Simulation summary

LiAgAl2Se4 in I-42m, +3.6% shear strain between [110] and [001] by r2SCAN meta-GGA → minimum optical phonon frequency ω_min at the Γ point (imaginary modes negative) 56.23 cm-1, average high-frequency dielectric constant 5.285, n∞ (orientational average) 2.299
Y3Tl in Pm-3m, +1.5% biaxial strain in the (111) plane by DFT (PBEsol) → minimum optical phonon frequency ω_min at the Γ point (imaginary modes negative) 80.00 cm-1
Na2AgRhCl6 in R3 by HSE06 hybrid DFT → minimum optical phonon frequency ω_min at the Γ point (imaginary modes negative) 38.63 cm-1
Ru4PtNi in P3m1 by PET-OMat-S (machine-learned potential) → minimum optical phonon frequency ω_min at the Γ point (imaginary modes negative) 64.00 cm-1
BiTeF in P3m1, +1.6% uniaxial strain along [11-20] by DFT-LDA (remark: doubtful: it relaxed to a cell whose proportions differ from the given one's by over 8%) → minimum optical phonon frequency ω_min at the Γ point (imaginary modes negative) 101.3 cm-1
HgAsP in R3m by DFT (PBEsol) → minimum optical phonon frequency ω_min at the Γ point (imaginary modes negative) 19.42 cm-1
V7Co in I4/mmm by HSE06 hybrid DFT → minimum optical phonon frequency ω_min at the Γ point (imaginary modes negative) 135.6 cm-1
WRh3Al4 in Pmmm by DFT (PBEsol) → minimum optical phonon frequency ω_min at the Γ point (imaginary modes negative) 80.97 cm-1
Si3Se4 in Pbam, +1.6% uniaxial strain along [010] by DFT-LDA (remark: doubtful: it relaxed to a cell whose proportions differ from the given one's by over 8%) → minimum optical phonon frequency ω_min at the Γ point (imaginary modes negative) 44.74 cm-1
MgCdSn2O6 in R3 by r2SCAN meta-GGA → minimum optical phonon frequency ω_min at the Γ point (imaginary modes negative) 108.3 cm-1, average high-frequency dielectric constant 4.127, n∞ (orientational average) 2.031, ne − no -0.024
Cd5S4Se in Cm by PET-OMat-S (machine-learned potential) → minimum optical phonon frequency ω_min at the Γ point (imaginary modes negative) 41.44 cm-1
Sc2N in P63mc, +2.4% biaxial strain in the (11-20) plane by HSE06 hybrid DFT → minimum optical phonon frequency ω_min at the Γ point (imaginary modes negative) 55.30 cm-1
TaFeIr2 in I-4m2 by HSE06 hybrid DFT (remark: not the ground state) → minimum optical phonon frequency ω_min at the Γ point (imaginary modes negative) 108.6 cm-1
Ti2VAg in P42/mmc by PET-MAD-S 1.6 (machine-learned potential) → minimum optical phonon frequency ω_min at the Γ point (imaginary modes negative) 96.56 cm-1
CsRb2At3 in P-3m1, +0.5% biaxial strain in the (0001) plane by DFT (PBEsol) → minimum optical phonon frequency ω_min at the Γ point (imaginary modes negative) 29.83 cm-1, average high-frequency dielectric constant 3.170, n∞ (orientational average) 1.780, ne − no 0.002
ZnAg3 in Pm-3m by DFT-LDA → minimum optical phonon frequency ω_min at the Γ point (imaginary modes negative) 109.6 cm-1
Au3In in P4/mmm by PET-OMAD-S (machine-learned potential) → minimum optical phonon frequency ω_min at the Γ point (imaginary modes negative) 54.81 cm-1
Al5N2P3 in R3m, on the lattice of Al5N2As3 by PET-OMat-S (machine-learned potential) → minimum optical phonon frequency ω_min at the Γ point (imaginary modes negative) 80.80 cm-1
C49 hafnium digermanide, -2% uniaxial strain along [001] by MACE-MPA-0 (machine-learned potential) → minimum optical phonon frequency ω_min at the Γ point (imaginary modes negative) 72.29 cm-1
Y2Sn3Si2 in C2/m by DFT (PBEsol) → minimum optical phonon frequency ω_min at the Γ point (imaginary modes negative) 55.74 cm-1
Gd3ScO in Pm-3m, at 6 GPa by r2SCAN meta-GGA (remark: not the ground state) → minimum optical phonon frequency ω_min at the Γ point (imaginary modes negative) 97.22 cm-1
RuRhPtAl3 in Amm2, -3% biaxial strain in the (001) plane by DFT (PBEsol) → minimum optical phonon frequency ω_min at the Γ point (imaginary modes negative) 114.2 cm-1
NbCoPdSi2 in I-4m2 by r2SCAN meta-GGA → minimum optical phonon frequency ω_min at the Γ point (imaginary modes negative) 112.8 cm-1
Hf2RhAu3 in P4mm by SevenNet-0 (machine-learned potential) → minimum optical phonon frequency ω_min at the Γ point (imaginary modes negative) 48.57 cm-1